r2SCAN run on Mo2Rh9Cu (P4/mmm) finished: Fermi-level density of states = 0.66 per eV per atom
r2SCAN run on Na2MnTiS4 (P2/m) finished: Fermi-level density of states = 0.17 per eV per atom
r2SCAN run on Cr2Al (I4/mmm) finished: Fermi-level density of states = 0.093 per eV per atom
r2SCAN run on Ba2Cu2In (Cmmm) finished: Fermi-level density of states = 0.62 per eV per atom